Simulation summary

r2SCAN+rVV10 predicts that ordered Ga0.875Al0.125Sb (space group F-43m, No. 216) has a number of electrons in occupied 4s states per Ga atom of 1.1, an occupied Ga 4s band center relative to the valence band maximum of -7.00 eV, a number of electrons in occupied 4p states per Ga atom of 2.0, a number of electrons in occupied 3p states per Al atom of 1.9, a number of electrons in occupied 5s states per Sb atom of 1.4 and an occupied Sb 5s band center relative to the valence band maximum of -9.67 eV. r2SCAN+rVV10 gives Au(SeH)Se (space group C2/m) a number of electrons in occupied 5d states per Au atom of 9.3, an occupied Au 5d band center relative to the Fermi level of -4.65 eV, a number of electrons in occupied 1s states per H atom of 0.7, an occupied H 1s band center relative to the Fermi level of -5.45 eV, a number of electrons in occupied 4p states per Se atom of 4.4 and an occupied Se 4p band center relative to the Fermi level of -3.13 eV. r2SCAN gives the Gd-Ga compound GdGa6 (space group P4/nbm, No. 125) a number of electrons in occupied 5d states per Gd atom of 2.2, an occupied Gd 5d band center relative to the Fermi level of -2.60 eV, a number of electrons in occupied 4f states per Gd atom of 7.0, an occupied Gd 4f band center relative to the Fermi level of -5.75 eV, a number of electrons in occupied 4s states per Ga atom of 1.0 and an occupied Ga 4s band center relative to the Fermi level of -6.56 eV. r2SCAN+rVV10 gives Bi2AlSe2BrCl4 (space group P-1) a number of electrons in occupied 6s states per Bi atom of 1.9, an occupied Bi 6s band center relative to the valence band maximum of -10.06 eV, a number of electrons in occupied 6p states per Bi atom of 2.2, a number of electrons in occupied 3p states per Al atom of 1.5, a number of electrons in occupied 4p states per Se atom of 4.4 and an occupied Se 4p band center relative to the valence band maximum of -1.99 eV. r2SCAN+rVV10 gives C19H13ClO (space group Pc, No. 7) a number of electrons in occupied 2p states per C atom of 2.8, an occupied C 2p band center relative to the valence band maximum of -4.81 eV, a number of electrons in occupied 1s states per H atom of 0.7, an occupied H 1s band center relative to the valence band maximum of -5.85 eV, a number of electrons in occupied 2p states per O atom of 4.6 and an occupied O 2p band center relative to the valence band maximum of -3.16 eV. r2SCAN+U+rVV10 predicts that MoOF (space group P3m1) has a number of electrons in occupied 4d states per Mo atom of 4.0, an occupied Mo 4d band center relative to the valence band maximum of -3.13 eV, a number of electrons in occupied 2p states per O atom of 4.9, an occupied O 2p band center relative to the valence band maximum of -3.78 eV, a number of electrons in occupied 2p states per F atom of 5.6 and an occupied F 2p band center relative to the valence band maximum of -6.55 eV. r2SCAN+U gives Bi1 Cu1 O8 P2 (space group P21/m, No. 11) a number of electrons in occupied 3p states per P atom of 1.0, an occupied P 3p band center relative to the Fermi level of -5.49 eV, a number of electrons in occupied 2p states per O atom of 5.0 and an occupied O 2p band center relative to the Fermi level of -3.39 eV. r2SCAN+rVV10 predicts that C4H6O6Zn (space group P21/c) has a number of electrons in occupied 2p states per O atom of 4.9 and an occupied O 2p band center relative to the valence band maximum of -3.43 eV.